compound, symmetry, system, theory, remark, result
P6/mmm TaB2(10-12) on I4/mmm Ba2ZrS4(001), -, -, r²SCAN+rVV10 with HSE06 band edges, this method failed a lab check: a barrier's change between two metals on one substrate, electron Schottky barrier -0.79 eV; hole Schottky barrier 2.15 eV
YScAu2Si2, P3m1, -, DFT (r2SCAN), -, Y 4d partial density of states at the Fermi level per eV per Y atom 0.32; Sc 3d partial density of states at the Fermi level per eV per Sc atom 0.56; Au 5d partial density of states at the Fermi level per eV per Au atom 0.042; Si 3p partial density of states at the Fermi level per eV per Si atom 0.071
SrCu6Sn6, "Immm, #71", -, DFT (r2SCAN), -, Cu–Sn nearest-neighbor distance 2.76 Å; shortest Sn–Sn distance 2.87 Å; Sr–Sn nearest-neighbor distance 3.08 Å
stannite Cu2CdSnS4, -, holes, HSE06 + SOC, -, thermopower at room temperature for a doping level of 1e+18 cm⁻³ 526 uV/K; thermopower at room temperature for a doping level of 1e+19 cm⁻³ 338 uV/K; thermopower at room temperature for a doping level of 1e+20 cm⁻³ 185 uV/K; thermopower at room temperature for a doping level of 1e+21 cm⁻³ 62 uV/K
Mg5VCl12, C2/m, -, r²SCAN+U+rVV10, -, hole effective mass along the b axis 12 m_0; effective hole mass parallel to a 32 m_0
VN(100) on AgCuS(010), -, -, r²SCAN+rVV10, this method failed a lab check: work of separation, work of separation W_sep 0.75 J/m^2
Ta4Ru, "I4/m, #87", -, r²SCAN+rVV10, -, mass per unit volume 16.25 g/cm3; energy relative to the most stable decomposition products 8 meV/atom; E_coh 8.19 eV per atom; DOS at E_F 0.56 per eV per atom
Sr2Sn2V4WMoO22, "P1, #1", -, DD-RSH-CAM with spin-orbit coupling, -, calculated E_g 5.9 eV
TlSnVI6, "P312, #149", -, r²SCAN+U+rVV10 shifted to the HSE06 gap, -, zero-frequency electronic refractive index 2.66; ε_inf 7.07; real part of the complex refractive index at 589 nm 2.43; birefringence in the long-wavelength limit 0.165; double refraction for 589 nm light 0.015; threshold energy for direct absorption of 1 per micrometer 0.79 eV
orthorhombic GeSe, -, electrons, r²SCAN + SOC, "The undoped crystal's own electrons and holes change the coefficient by 10 μV/K or more up to 10¹⁸ per cm³ at 900 K, and the second set's often at heavier doping and lower temperature too. Those values hang on the gap, and on giving electrons and holes the same relaxation time. r2SCAN usually makes a gap too narrow. HSE06 gives these bands a gap of 1.34 eV", thermopower at 600 K for a doping level of 1e+18 cm⁻³ -592 uV/K; thermopower at 600 K for a doping level of 1e+19 cm⁻³ -397 uV/K; thermopower at 600 K for a doping level of 1e+20 cm⁻³ -225 uV/K; thermopower at 600 K for a doping level of 1e+21 cm⁻³ -87 uV/K
BaAmCl6, "R-3, #148", -, r²SCAN+rVV10, -, total magnetic moment per atom 0.6 Bohr magnetons per atom
CuAlTe2, "Pm, #6", electrons, r²SCAN + SOC, "The undoped crystal's own electrons and holes change the coefficient by 10 μV/K or more up to 10¹⁸ per cm³ at 900 K, and the second set's often at heavier doping and lower temperature too. Those values hang on the gap, and on giving electrons and holes the same relaxation time. r2SCAN usually makes a gap too narrow. HSE06 gives these bands a gap of 1.30 eV", peak τ-scaled power factor σS²/τ at room temperature 7.4 ×10¹⁰ W/(m K² s); peak τ-scaled power factor σS²/τ at 600 K 29 ×10¹⁰ W/(m K² s); peak τ-scaled power factor σS²/τ at 900 K 63 ×10¹⁰ W/(m K² s)
La6Ge2AsS3, "C2/m, #12", -, r²SCAN+rVV10, -, plasma frequency 2.68 eV; √⟨v_F²⟩ 5.83 ×10⁵ m/s; bulk resistivity × electron mean free path 40.5 ×10⁻¹⁶ Ω m²; min. plasma freq. 2.41 eV; maximum plasma energy ħω_p 2.86 eV; ρλ product along the best axis 35.6 ×10⁻¹⁶ Ω m²
NaHS, "I4/m, #87", -, DFT (r2SCAN), -, calculated E_g 3.5 eV
Ni2BeSi, Fm-3m, -, DFT (r2SCAN), -, total magnetic moment per atom 0.0 Bohr magnetons per atom
MgBeSe2, "I-42d, #122", -, r²SCAN shifted to the HSE06 gap, -, zero-frequency electronic refractive index 2.23; ε_inf 4.96; real part of the complex refractive index at 589 nm 2.31; birefringence in the long-wavelength limit 0.009; double refraction for 589 nm light 0.010; Abbe number V_d 21
C3H11N11O3, P-1, -, r²SCAN+rVV10, -, m*_DOS (electrons) 13 m_0; effective density of states in the conduction band at room temperature 1.2e+21 cm⁻³; energy difference between the first and second conduction bands 0.04 eV; m_h* 3.8 m_0; hole DOS mass m_dh 3.7 m_0; effective density of states in the valence band at room temperature 1.8e+20 cm⁻³
Rb2CaPbF6, Fm-3m, -, DFT (r2SCAN), -, Rb 4p electron count per atom (filled states) 6.0; normalized first moment of the occupied Rb 4p projected density of states about the VBM -9.47 eV; Pb 6s electron count per atom (filled states) 1.9; normalized first moment of the occupied Pb 6s projected density of states about the VBM -4.36 eV; Pb 6p electron count per atom (filled states) 0.7; normalized first moment of the occupied Pb 6p projected density of states about the VBM -3.60 eV
Bi2Te2O5(TeO3)2, "P21/c, #14", native Bi interstitial, DD-RSH-CAM, -, ε(2−/1−) − E_v 3.42 eV; E_c − ε(2−/1−) 1.41 eV
B2 ScZn, -, -, DFT (r2SCAN), -, ε_2^inter(0.5 eV) 1.3; ε_2^inter(0.75 eV) 1.1; ε_2^inter(1 eV) 3.7; ε_2^inter(1.25 eV) 16; ε_2^inter(1.5 eV) 22; ε_2^inter(2 eV) 17
Li2TiF6, P42/mnm, "(110) surface, ending in F over 2 F, from the bulk band edges", hybrid DFT (HSE06), -, conduction band minimum below the vacuum level 4.7 eV
Ga2O3, Pbcn, "F on O's site, site 4c at 0 0.95 0.25", hybrid DFT (HSE06), -, ε(0/1+) − E_v 4.28 eV; E_c − ε(0/1+) 0.01 eV
La4Co2Ni, "I-42d, #122", -, DFT (r2SCAN), -, abs(C_Q) for Co 81.4 MHz; highest Co NQR frequency 17.1 MHz; electric field gradient V_zz at Ni -6.61 ×10²¹ V/m²; Ni quadrupolar asymmetry parameter η_Q 0.00; abs(C_Q) for Ni 25.9 MHz; highest Ni NQR frequency 12.9 MHz
CsCaAt3, "P63/mmc, #194", "K atom occupying a Cs lattice site, 1 in 6", HISS, -, calculated maximum gap around the Fermi energy 3.775 eV; calculated occupied-unoccupied gap 3.775 eV
CsCd4P2As, "P4/mmm, #123", on the lattice of CsMg4P2As, SevenNet-0+D3(BJ) (machine-learned potential), -, min. optical phonon freq. at Γ (imag. as negative) 41.10 cm⁻¹
CdCrRh4Ga2, "P4/mmm, #123", -, PBEsol+DMFT, -, long-time d-shell moment in the paramagnet (maximum over sites) 3.237 μ_B; instantaneous d-shell moment (maximum over sites) 3.513 μ_B
LaScMgIn, "F-43m, #216", -, DFT (r2SCAN), -, wavelength of the reflectance dip 520 nm; dip reflectivity R_dip 51 %
BaSrReN3, "P63/mmc, #194", -, DFT (r2SCAN), -, m_e* 1.50 m_0
BaIn2CrF8, "P-1, #2", -, r²SCAN+U, -, total magnetic moment per atom 0.3 Bohr magnetons per atom
MnAt2, P-3m1, -, hybrid DFT (HSE06), -, calculated monolayer energy gap 3.29 eV
Ag2IF·H2O, "P21, #4", holes, HSE06 + SOC, -, thermopower at 900 K for a doping level of 1e+18 cm⁻³ 663 uV/K; thermopower at 900 K for a doping level of 1e+19 cm⁻³ 465 uV/K; thermopower at 900 K for a doping level of 1e+20 cm⁻³ 270 uV/K; thermopower at 900 K for a doping level of 1e+21 cm⁻³ 96 uV/K
Ag2CdSiTe2Se2, "C2, #5", P atom occupying a Si lattice site, r²SCAN+rVV10 with HSE06 band edges, further charges may be stable, no-phonon line energy for hole trapping by the defect in charge state -1 0.87 eV; reorganisation energy λ for hole capture by a centre of charge -1 0.36 eV; vertical emission energy for radiative hole capture by the -1 state 0.51 eV; full width at half maximum of the emission band at room temperature for hole capture at charge -1 0.32 eV